Calculated properties

| Formula | Space group | Method | Result |
|---|---|---|---|
| Fe2PtPd | P4/mmm, #123 | EAM (force field) | volume of the unit cell (8 atoms) 104.7 Å³ |
| D019 Fe3Sn | P6_3/mmc, #194 | GGA-PBE | unit cell volume (8 atoms) 111.4 Å³ |
| NbPt9In2 | P4/mmm, #123 | r²SCAN | unit cell volume (Z = 1) 192.0 Å³ |
| Ca2CdNi2 | Immm, #71 | r²SCAN | unit cell volume (Z = 2) 205.1 Å³ |
| Ra2SrSe3 | Immm | PET-MAD-S 1.6+D3(BJ) (machine-learned potential) | cell volume V (12 atoms) 435.0 Å³ |
| clinopyroxene MgGeO3 | C2/c | rigid-ion Morse (force field) | unit cell volume (Z = 8) 464.2 Å³ |
| Pb2BiFeO6 | C2/m, #12 | r²SCAN+U | unit-cell volume 270.4 Å³; number of formula units Z 2; volume per atom 13.52 Å³ |
| LaPdGa5 | P4/mmm, #123 | PET-OMAD-S (machine-learned potential) | unit cell volume (Z = 1) 133.3 Å³ |
| AgTl3P2Se2 | P-4m2, #115 | PET-OMAD-S (machine-learned potential) | conventional cell volume 222.1 Å³; number of formula units Z 1 |
| MnFe3 | Cmmm | MEAM (force field) | unit cell volume 94.82 Å³; number of formula units Z 2 |
| Fe2Co5Si | P4/mmm, #123 | r²SCAN | unit cell volume (8 atoms) 88.64 Å³ |
| Ba2CuZnGe2 | P-6m2, #187 | PET-OMAD-S (machine-learned potential) | cell volume 155.8 Å³; number of formula units Z 1 |
| Mg2Ta2Ti | I4/mmm, #139 | r²SCAN | conventional cell volume 188.6 Å³; number of atoms in the cell 10 |
| beta-nickel hydride | - | r²SCAN | conventional cell volume (Z = 4) 49.84 Å³ |
| nickel monosilicide | P6_3/mmc, #194 | MS2 | volume of the conventional unit cell (Z = 2) 49.63 Å³; volume per atom 12.41 Å³ |
| Cd3In | Pm-3m, #221 | r²SCAN | volume of the unit cell (4 atoms) 90.78 Å³; volume per atom 22.69 Å³ |
| magnesium dichloride | Pa-3, #205 | r²SCAN+rVV10 | unit cell volume (12 atoms) 240.2 Å³; volume per atom 20.02 Å³ |
| ZrW2N4 | Cc, #9 | r²SCAN | volume of the unit cell (28 atoms) 321.2 Å³ |
| NaLi5S6 | Amm2 | PET-OMat-S (machine-learned potential) | conventional cell volume 429.5 Å³; number of formula units Z 2; volume per atom 17.90 Å³ |
| Hf2VSi2 | P4/mbm | LDA | cell volume 157.1 Å³; number of formula units Z 2 |
| K5Ni2O6 | Cm, #8 | r²SCAN | unit cell volume (Z = 2) 470.6 Å³ |
| Sr3Co2O5 | Immm, #71 | PBE+U | volume of the unit cell (20 atoms) 292.6 Å³; volume per atom 14.63 Å³ |
| TiSb | Fm-3m | GGA-PBE | unit-cell volume (Z = 4) 175.2 Å³ |
| Gd3Ag4Cd2 | I4/mmm | r²SCAN | cell volume 407.0 Å³; number of formula units Z 2; volume per atom 22.61 Å³ |
| CsRbK4Te2H2 | I4/mmm, #139 | r²SCAN | unit-cell volume 669.9 Å³; number of formula units Z 2; volume per atom 33.49 Å³ |
| Lu2Rh3Ge | R-3m, #166 | r²SCAN | unit-cell volume (hexagonal axes) 306.5 Å³; number of formula units Z 3; volume per atom 17.03 Å³ |
| Li2LaIn | Fm-3m, #225 | PET-OMat-S (machine-learned potential) | volume of the unit cell (Z = 4) 361.2 Å³ |
| Pd3Au7 | P3, #143 | r²SCAN | unit cell volume (Z = 7) 1172 Å³; volume per atom 16.74 Å³ |
| Cd2Ge2P3Sb | C2 | PET-OMat-S (machine-learned potential) | cell volume 404.2 Å³; number of atoms in the cell 16 |
| WAlSe4 | C2/m, #12 | r²SCAN | cell volume V 522.0 Å³; number of atoms in the cell 24 |
| Ti3Mo2Si2C7 | R3m, #160 | HSE | conventional cell volume (hexagonal axes) 506.3 Å³; number of atoms in the cell 42; volume per atom 12.05 Å³ |
| TaNbN2 | Imm2, #44 | GGA-PBEsol | unit cell volume 85.12 Å³; number of formula units Z 2 |